CoGa₃ [P4₂/mnm] | r2SCAN+rVV10 | magnetic moment per formula unit 0.00 μB
Th₅Si₆ [Cmmm] | PBEsol | magnetic moment 0.00 μB/formula unit
Zr₂Co₂Ag [P4/mbm] | r2SCAN | magnetic moment per formula unit 0.00 μB
Nd₃CdO [Pm3̄m] | r2SCAN (remark: 4f moments left out) | magnetic moment 0.00 μB/formula unit
Ca7Hf12SnO32 [Cm] | r2SCAN | total spin moment 0.00 μB/formula unit
MgCuAlAs2 [P3m1] | PBE | magnetic moment 0.00 μB/formula unit
Li₄LaBi₃ [P4/mmm] | PBE | magnetic moment 0.00 μB/formula unit
Co₅Ir [P6̄2m] | r2SCAN | total magnetic moment 9.77 μB/formula unit
Ba₂Fe₃IrAs₄ [P4/nmm] | r2SCAN | total magnetic moment per formula unit 0.00 μB
CoNiSi₄ [P4/mmm] | r2SCAN | net moment per formula unit 0.00 μB
Gd₂O₂Te [I4/mmm] | r2SCAN | total spin moment 0.00 μB/formula unit
Fe2PdBr8 [C2/m] | r2SCAN+U+rVV10 | net moment 0.00 μB/formula unit
Hf₄Ta₂PbB₈Bi [Imm2] | r2SCAN | net moment 0.00 μB/formula unit
Fe3Pt2Pd5 [P4/mmm] | optPBE-vdW (remark: another spin order may be lower) | total magnetic moment 10.94 μB per formula unit
CrCu₄Sn [F4̄3m] | r2SCAN | total magnetic moment 4.01 μB per formula unit
Sm2SbSi6N11 [P4bm] | r2SCAN (remark: 4f moments left out) | magnetic moment 0.00 μB per formula unit